Computed values

* Ta<sub>4</sub>W<sub>2</sub>Ga<sub>3</sub>C<sub>3</sub> (space group C2/c): r²SCAN plasma frequency 4.06 eV, rms Fermi velocity 4.90 ×10⁵ m/s, resistivity times mean free path 15.6 ×10⁻¹⁶ Ω m², lowest plasma frequency 2.51 eV, highest plasma frequency 4.73 eV, resistivity times mean free path along best axis 11.8 ×10⁻¹⁶ Ω m²